First-principles data

[r²SCAN] orthorhombic Zr4CuO2 (space group Cmcm, No. 63): unit cell volume = 424.2 Å³, number of formula units Z = 4
[r2SCAN+U+rVV10] monoclinic V2MoO7 (space group P21/c, No. 14): unit cell volume (40 atoms) = 419.2 Å³
[MACE-MPA-0 (machine-learned potential)] monoclinic Li3NbO4 (space group C2/m, No. 12): cell volume (Z = 2) = 156.4 Å³
[r2SCAN0] orthorhombic BaEu2ZnO5 (space group Pnma, No. 62): unit-cell volume = 513.7 Å³, number of atoms in the cell = 36, volume per atom = 14.27 Å³
[r²SCAN] monoclinic HfWO4 (space group P21/c, No. 14): volume of the conventional unit cell (Z = 12) = 817.2 Å³
[PBEsol+D3] fluorite-type BaBr2: unit cell volume (12 atoms) = 436.7 Å³
[PBE] ε-Fe (remark: doubtful): conventional cell volume (2 atoms) = 20.38 Å³
[PBEsol] orthorhombic RhAg3Cu4 (space group Pmm2, No. 25): cell volume V = 109.4 Å³, number of formula units Z = 1